PET-OMat-S (machine-learned potential) gives NiCuAl₂ in R3m a unit cell volume (hexagonal axes, 12 atoms) of 156.4 Å³. DFT (r2SCAN) predicts that V₃W₅ in Im3̄m has a cell volume of 238.1 Å³, a number of atoms in the cell of 16 and a volume per atom of 14.88 Å³. vdW-DF3-opt2 gives PbIF in P4/nmm a volume of the unit cell of 158.4 Å³ and a number of formula units Z of 2. r²SCAN+rVV10 gives Pb₃Sb₂S₄Te₂ in R3̄m a conventional cell volume (hexagonal axes, 33 atoms) of 921.3 Å³. DFT (r2SCAN) predicts that Ti₃V₃Pd₂ in R32 has a unit cell volume (hexagonal axes) of 361.2 Å³ and a number of atoms in the cell of 24. r²SCAN+rVV10 gives AgHg2InTe4 in I-42m a unit-cell volume of 546.4 Å³ and a number of formula units Z of 2. RPBE gives Hf₂ZrTiN₄ in I4̄m2 a cell volume V of 185.0 Å³, a number of atoms in the cell of 16 and a volume per atom of 11.56 Å³. DFT (PBEsol) gives SrCaPd₂Al₄Si₂ in C2 a volume of the conventional unit cell (20 atoms) of 373.2 Å³.